DFT results

## CePtGa (space group Pnma)
r2SCAN results
mean atoms-in-molecules (AIM) basin volume for Ce: 20.1 Å^3
mean atoms-in-molecules (AIM) basin volume for Pt: 25.9 Å^3
mean atoms-in-molecules (AIM) basin volume for Ga: 16.3 Å^3

## Mg5ZnIn2 (space group P63/mmc)
r2SCAN results
mean atoms-in-molecules (AIM) basin volume for Mg: 9.2 Å^3
mean atoms-in-molecules (AIM) basin volume for Zn: 36.9 Å^3
mean atoms-in-molecules (AIM) basin volume for In: 50.2 Å^3

## Mn2Mo3O8 (space group P63mc)
r²SCAN+U results
mean atoms-in-molecules (AIM) basin volume for Mn: 10.8 Å^3
mean atoms-in-molecules (AIM) basin volume for Mo: 10.0 Å^3
mean atoms-in-molecules (AIM) basin volume for O: 12.3 Å^3

## Li5SbSe4 (space group Immm)
r2SCAN results
mean atoms-in-molecules (AIM) basin volume for Li: 4.0 Å^3
mean atoms-in-molecules (AIM) basin volume for Sb: 22.0 Å^3
mean atoms-in-molecules (AIM) basin volume for Se: 42.7 Å^3

## Al2InSr8 (space group Immm)
r2SCAN results
mean atoms-in-molecules (AIM) basin volume for Sr: 27.1 Å^3
mean atoms-in-molecules (AIM) basin volume for In: 72.9 Å^3
mean atoms-in-molecules (AIM) basin volume for Al: 69.8 Å^3

## antiperovskite Mg3NP
r2SCAN results
mean atoms-in-molecules (AIM) basin volume for Mg: 5.5 Å^3
mean atoms-in-molecules (AIM) basin volume for P: 36.3 Å^3
mean atoms-in-molecules (AIM) basin volume for N: 18.8 Å^3

## Ga4HfSc3 (space group Pmma)
r2SCAN results
mean atoms-in-molecules (AIM) basin volume for Sc: 12.1 Å^3
mean atoms-in-molecules (AIM) basin volume for Hf: 17.9 Å^3
mean atoms-in-molecules (AIM) basin volume for Ga: 23.3 Å^3

## CuGa2LaRh (space group I-4m2)
r2SCAN results
mean atoms-in-molecules (AIM) basin volume for La: 22.0 Å^3
mean atoms-in-molecules (AIM) basin volume for Rh: 21.2 Å^3
mean atoms-in-molecules (AIM) basin volume for Cu: 15.9 Å^3
mean atoms-in-molecules (AIM) basin volume for Ga: 17.4 Å^3

## Ba3CaZn2 (space group P4/mmm)
r2SCAN results
mean atoms-in-molecules (AIM) basin volume for Ba: 35.2 Å^3
mean atoms-in-molecules (AIM) basin volume for Ca: 57.9 Å^3
mean atoms-in-molecules (AIM) basin volume for Zn: 39.2 Å^3

## NbRu4Zr5 (space group P4/mmm)
r2SCAN results
mean atoms-in-molecules (AIM) basin volume for Zr: 13.8 Å^3
mean atoms-in-molecules (AIM) basin volume for Nb: 22.6 Å^3
mean atoms-in-molecules (AIM) basin volume for Ru: 21.9 Å^3

## BiCa8Pt2 (space group C2/m)
r2SCAN results
mean atoms-in-molecules (AIM) basin volume for Ca: 19.0 Å^3
mean atoms-in-molecules (AIM) basin volume for Pt: 61.6 Å^3
mean atoms-in-molecules (AIM) basin volume for Bi: 67.3 Å^3

## MnPt12Sn3 (space group P4/mmm)
r2SCAN results
mean atoms-in-molecules (AIM) basin volume for Mn: 9.7 Å^3
mean atoms-in-molecules (AIM) basin volume for Pt: 17.1 Å^3
mean atoms-in-molecules (AIM) basin volume for Sn: 13.5 Å^3